Simulation summary

Crystal; Space group; System; Functional; Result
Ca2Co2Ga intermetallic; Immm, #71; -; r²SCAN with spin–orbit coupling; μ_orb of Co (spins ∥ c) 0.080 Bohr magnetons
cubic BAs(110)/cubic CdSe(110); -; -; r²SCAN+rVV10 with HSE06 band edges; "ΔE_v (BAs relative to CdSe) 0.948 eV; ΔE_c (BAs relative to CdSe) 1.31 eV"
Ti2NiPdGe2 (titanium nickel palladium germanide); Pm, #6; -; r2SCAN; "Ge 4s orbital occupancy per atom 1.4; centroid of the occupied Ge 4s PDOS (E_VBM = 0) -8.92 eV; Ge 4p orbital occupancy per atom 3.3; centroid of the occupied Ge 4p PDOS (E_VBM = 0) -2.91 eV"
Ti5Ni3Pd3Al intermetallic; Imm2, #44; at 12 GPa; r2SCAN; density of electronic states g(E) within roughly 0.4 eV on either side of the Fermi level 0.981 states/eV per atom